trigonal WTeMoO₉ (space group P3m1, No. 156) by PBE -> unit-cell volume 165.7 Å³, number of atoms in the cell 12
Pb2TaF9 (space group P213) by r2SCAN+rVV10 -> unit-cell volume 904.3 Å³, number of atoms in the cell 48
hexagonal LiC₆ (space group P6/mmm, No. 191) by WC -> unit-cell volume 61.09 Å³, number of formula units Z 1, volume per atom 8.727 Å³
orthorhombic NiPdSn₈ (space group C222, No. 21) by PBEsol -> unit-cell volume 457.5 Å³, number of atoms in the cell 20, volume per atom 22.88 Å³
CrNiP (space group P-62m) by HSE06 -> unit-cell volume (Z = 3) 109.2 Å³
trigonal TiMoTeSeS₂ (space group P-3m1, No. 164) by rev-vdW-DF2 -> unit-cell volume (12 atoms) 250.7 Å³, volume per atom 20.89 Å³
HgMnSSe (space group R3m) by PET-OMat-S (machine-learned potential) -> unit-cell volume (hexagonal axes) 285.0 Å³, number of formula units Z 3
rhombohedral Al₆BAs₇ (space group R3m, No. 160) by r²SCAN -> unit-cell volume (hexagonal axes) 909.5 Å³, number of atoms in the cell 42, volume per atom 21.65 Å³
CeLi2In (space group Fm-3m) by PET-OMat-S (machine-learned potential) -> unit-cell volume (16 atoms) 346.9 Å³
triclinic Nb₂O₂Br₃Cl (space group P1, No. 1) by r2SCAN+D4 -> unit-cell volume 180.7 Å³, number of atoms in the cell 8, volume per atom 22.59 Å³
orthorhombic GdAl (space group Cmcm, No. 63) by r²SCAN -> unit-cell volume 382.7 Å³, number of formula units Z 8, volume per atom 23.92 Å³
tetragonal CdInGaSe₄ (space group I-4, No. 82) by PET-OMat-S (machine-learned potential) -> unit-cell volume (Z = 2) 398.6 Å³
tetragonal PtNi₂CuAl₄ (space group P4mm, No. 99) by r2SCAN+rVV10 -> unit-cell volume (8 atoms) 100.9 Å³, volume per atom 12.61 Å³
hexagonal KBrF₂ (space group P6₃/mmc, No. 194) by r²SCAN -> unit-cell volume (8 atoms) 190.9 Å³
monoclinic TcP₂O₇ (space group P2₁, No. 4) by r²SCAN -> unit-cell volume 263.8 Å³, number of formula units Z 2, volume per atom 13.19 Å³
NbPt5Pd2 (space group I4/mmm) by PBEsol -> unit-cell volume 241.5 Å³, number of atoms in the cell 16
Hf6CN5 (space group C2/m) by r²SCAN -> unit-cell volume (Z = 2) 282.0 Å³
orthorhombic Ca₂Co₂Ir₃B₄ (space group Fmmm, No. 69) by r²SCAN -> unit-cell volume 562.8 Å³, number of formula units Z 4
CoSnGe (space group P4/nmm) by r²SCAN -> unit-cell volume 102.1 Å³, number of atoms in the cell 6
cubic Cs₂NpI₆ (space group Fm-3m, No. 225) by HSE06 -> unit-cell volume (36 atoms) 1788 Å³, volume per atom 49.66 Å³
orthorhombic KCuZrS₃ (space group Cmcm, No. 63) by PET-OMAD-S+D3(BJ) (machine-learned potential) -> unit-cell volume 467.0 Å³, number of atoms in the cell 24, volume per atom 19.46 Å³
Mg3ZnS2Se2 (space group P3m1) by vdW-DF -> unit-cell volume 201.9 Å³, number of atoms in the cell 8, volume per atom 25.24 Å³
rhombohedral Bi₂Sn₃Sb₆ (space group R3m, No. 160) by PBEsol -> unit-cell volume (hexagonal axes) 983.5 Å³, number of formula units Z 3
monoclinic Li₂MgSiO₄ (space group Pc, No. 7) by r²SCAN -> unit-cell volume 163.8 Å³, number of atoms in the cell 16